Simulation summary

compound; symmetry; method; result
InSnSe₃; No. 2; r2SCAN+rVV10; "indium 5s occupation number per atom 1.1; occupied In 5s band center relative to the Fermi level -6.12 eV; indium 5p occupation number per atom 1.6; tin 5s occupation number per atom 1.5; occupied Sn 5s band center relative to the Fermi level -6.90 eV; tin 5p occupation number per atom 1.9"
mercury dibromide; No. 164; r2SCAN+rVV10; "mercury 5d occupation number per atom 10; centre of gravity of the occupied Hg 5d states with respect to the top of the valence band -5.56 eV; bromine 4p occupation number per atom 5.5; centre of gravity of the occupied Br 4p states with respect to the top of the valence band -1.65 eV"
LiTlSrF₆; No. 149; DFT (r2SCAN); "thallium 6s occupation number per atom 0.6; centre of gravity of the occupied Tl 6s states with respect to the top of the valence band -4.26 eV; thallium 6p occupation number per atom 0.5; centre of gravity of the occupied Tl 6p states with respect to the top of the valence band -2.20 eV; fluorine 2p occupation number per atom 5.7; centre of gravity of the occupied F 2p states with respect to the top of the valence band -1.19 eV"
Zn₄MnS₅; No. 8; DFT (r2SCAN); "zinc 3d occupation number per atom 10; centre of gravity of the occupied Zn 3d states with respect to the top of the valence band -6.41 eV; manganese 3d occupation number per atom 5.3; centre of gravity of the occupied Mn 3d states with respect to the top of the valence band -2.27 eV; sulfur 3p occupation number per atom 5.2; centre of gravity of the occupied S 3p states with respect to the top of the valence band -2.87 eV"
La₂ZnAl₇; No. 115; DFT (r2SCAN); "lanthanum 5d occupation number per atom 2.3; occupied La 5d band center relative to the Fermi level -2.53 eV; lanthanum 4f occupation number per atom 0.2; occupied La 4f band center relative to the Fermi level -1.46 eV; zinc 3d occupation number per atom 9.9; occupied Zn 3d band center relative to the Fermi level -7.88 eV"
Sc₂Se₂S; No. 71; DFT (r2SCAN); "scandium 3d occupation number per atom 1.6; selenium 4p occupation number per atom 4.7; centre of gravity of the occupied Se 4p states with respect to the top of the valence band -2.40 eV; sulfur 3p occupation number per atom 4.9; centre of gravity of the occupied S 3p states with respect to the top of the valence band -2.85 eV"
CoIn(BO3)2; R-3; r2SCAN+U; "cobalt 3d occupation number per atom 7.1; centre of gravity of the occupied Co 3d states with respect to the top of the valence band -2.03 eV; indium 5s occupation number per atom 0.5; centre of gravity of the occupied In 5s states with respect to the top of the valence band -5.74 eV; indium 5p occupation number per atom 0.7; centre of gravity of the occupied In 5p states with respect to the top of the valence band -4.20 eV"
CuMgSi₂O₆; No. 15; r2SCAN+U; "copper 3d occupation number per atom 9.2; centre of gravity of the occupied Cu 3d states with respect to the top of the valence band -3.37 eV; silicon 3p occupation number per atom 0.9; centre of gravity of the occupied Si 3p states with respect to the top of the valence band -5.17 eV; oxygen 2p occupation number per atom 5.2; centre of gravity of the occupied O 2p states with respect to the top of the valence band -3.42 eV"
In₂WO₆; No. 58; DFT (r2SCAN); "indium 5s occupation number per atom 0.5; centre of gravity of the occupied In 5s states with respect to the top of the valence band -4.84 eV; indium 5p occupation number per atom 0.6; centre of gravity of the occupied In 5p states with respect to the top of the valence band -3.15 eV; tungsten 5d occupation number per atom 3.0; centre of gravity of the occupied W 5d states with respect to the top of the valence band -4.11 eV"
Ba2LaVO6; Fm-3m; DFT (r2SCAN); "barium 5p occupation number per atom 5.9; centre of gravity of the occupied Ba 5p states with respect to the top of the valence band -11.16 eV; lanthanum 5d occupation number per atom 1.4; centre of gravity of the occupied La 5d states with respect to the top of the valence band -2.43 eV; lanthanum 4f occupation number per atom 0.3; centre of gravity of the occupied La 4f states with respect to the top of the valence band -1.36 eV"
Ca₃Au₈Si₃; No. 12; DFT (r2SCAN); "gold 5d occupation number per atom 9.7; occupied Au 5d band center relative to the Fermi level -5.04 eV; silicon 3p occupation number per atom 3.3; occupied Si 3p band center relative to the Fermi level -3.92 eV"
ternary skutterudite Ge3Ir2Se3; R-3; DFT (r2SCAN); "selenium 4p occupation number per atom 4.3; centre of gravity of the occupied Se 4p states with respect to the top of the valence band -4.01 eV"
LaAgGa; Imm2; DFT (r2SCAN); "gallium 4s occupation number per atom 1.2; occupied Ga 4s band center relative to the Fermi level -6.27 eV; gallium 4p occupation number per atom 2.4; occupied Ga 4p band center relative to the Fermi level -1.93 eV"
SbP4O12; P-1; DFT (r2SCAN); "antimony 5s occupation number per atom 1.3; centre of gravity of the occupied Sb 5s states with respect to the top of the valence band -6.98 eV; antimony 5p occupation number per atom 1.1; centre of gravity of the occupied Sb 5p states with respect to the top of the valence band -6.89 eV; phosphorus 3p occupation number per atom 1.1; centre of gravity of the occupied P 3p states with respect to the top of the valence band -6.57 eV"
NaPbCl₃; No. 63; r2SCAN+rVV10; "lead 6s occupation number per atom 2.0; centre of gravity of the occupied Pb 6s states with respect to the top of the valence band -6.05 eV; lead 6p occupation number per atom 1.3; chlorine 3p occupation number per atom 5.6; centre of gravity of the occupied Cl 3p states with respect to the top of the valence band -2.03 eV"
AlPO4; Cmcm; DFT (r2SCAN); "aluminum 3p occupation number per atom 0.7; centre of gravity of the occupied Al 3p states with respect to the top of the valence band -5.40 eV; phosphorus 3p occupation number per atom 1.1; centre of gravity of the occupied P 3p states with respect to the top of the valence band -5.70 eV; oxygen 2p occupation number per atom 5.1; centre of gravity of the occupied O 2p states with respect to the top of the valence band -3.31 eV"